DFT results

Li<sub>2</sub>InSbI<sub>6</sub> [R-3, rhombohedral]; r2SCAN+rVV10; EFG asymmetry (Sb): 0.00; magnitude of C<sub>Q</sub>(Sb): 13.8 MHz; highest ν<sub>NQR</sub>(Sb): 4.13 MHz; V<sub>zz</sub> at the I nucleus: 35.7 ×10²¹ V/m²; EFG asymmetry (I): 0.22; magnitude of C<sub>Q</sub>(I): 594 MHz
Mg<sub>8</sub>IrAg<sub>2</sub> [Immm, orthorhombic]; r2SCAN; EFG asymmetry (Ag): 0.98
gahnite (ZnAl<sub>2</sub>O<sub>4</sub>); r2SCAN; EFG asymmetry (O): 0.00; magnitude of C<sub>Q</sub>(O): 0.974 MHz; highest ν<sub>NQR</sub>(O): 0.292 MHz
LaYAg2Bi4 [P4mm]; r2SCAN+rVV10; EFG asymmetry (Ag): 0.55
AgAu7In2Sb2 [C2/m]; r2SCAN; EFG asymmetry (Ag): 0.64; V<sub>zz</sub> at the In nucleus: -18.1 ×10²¹ V/m²; EFG asymmetry (In): 0.27; magnitude of C<sub>Q</sub>(In): 337 MHz; highest ν<sub>NQR</sub>(In): 55.9 MHz
Co<sub>2</sub>PtTe<sub>4</sub> [Fd-3m, cubic]; r2SCAN; EFG asymmetry (Te): 0.00
Cs<sub>13</sub>Rb [R-3, rhombohedral]; r2SCAN; EFG asymmetry (Rb): 0.00
KBa<sub>2</sub>O [Cmme, orthorhombic]; r2SCAN+rVV10; EFG asymmetry (O): 0.16